crystal, symmetry, functional, static index of refraction (electronic only), electronic dielectric constant, index of refraction at 589 nm, long-wavelength refractive-index anisotropy, Δn(589 nm), Abbe number Vd
Y₆NiSi₂S₁₄, P3, r2SCAN shifted to the HSE06 gap, 2.49, 6.21, 2.62, 0.011, 0.014, 15
K2CaThF8, I-4m2, r2SCAN shifted to the HSE06 gap, 1.47, 2.16, 1.48, 0.000, 0.000, 96
C₁₀H₁₄Br₂Ru, P1̄, r2SCAN+rVV10 shifted to the HSE06 gap, 1.86, 3.47, 1.92, 0.096, 0.119, 21
C₆H₁₆Cl₂N₁₂O, Cmc2₁, r2SCAN+rVV10 shifted to the HSE06 gap, 1.73, 3.01, 1.77, 0.251, 0.275, 32